Q: What does PET-OMat-S (machine-learned potential) give for AlGaO3 in R-3?
A: The unit cell volume (hexagonal axes, Z = 6) is 282.3 Å³ and the volume per atom is 9.411 Å³.

Q: What does WC give for Ca2AuAs in Fm-3m?
A: The volume of the conventional unit cell (16 atoms) is 366.9 Å³.

Task: estimate the LDA result for the Ni-Mn compound NiMn in P4/mmm.
Answer: volume of the unit cell (Z = 1) 20.74 Å³

Q: What does PBEsol give for TaWCSi in C2/m?
A: The conventional cell volume (16 atoms) is 205.9 Å³.

Task: estimate the HSE06 result for Pb3MgSe4 in P4/mmm.
Answer: unit cell volume (8 atoms) 220.5 Å³

Task: estimate the EAM (force field) result for the Ti-Co-Pd compound Ti2CoPd in Cmmm.
Answer: unit cell volume (Z = 2) 123.1 Å³

Task: estimate the TPSS result for the La-Sc-Cu compound LaScCu2 in Fm-3m.
Answer: conventional cell volume 330.6 Å³ and number of atoms in the cell 16

Task: estimate the PBEsol result for Li2SiF6 in P321.
Answer: unit cell volume (27 atoms) 266.6 Å³ and volume per atom 9.873 Å³